Calculated properties

crystal & space group & system & method & result \\
\hline
monoclinic Ce$_{8}$VS$_{17}$ & C2/m, #12 & - & DFT-r2SCAN & main component V$_{zz}$ of the EFG tensor at V 1.23 ×10²¹ V/m²; η$_{Q}$(V) 0.41; magnitude of C$_{Q}$(V) 1.54 MHz; highest ν$_{NQR}$(V) 0.325 MHz \\
HfZr2TiO8 & P-42m & -0.5% biaxial strain in the (100) plane & DFT-PBEsol & lowest optical phonon frequency at Γ (imaginary shown as negative) 118.2 cm-1; direction-averaged optical dielectric constant 5.753; isotropically averaged refractive index n(λ → ∞) 2.398 \\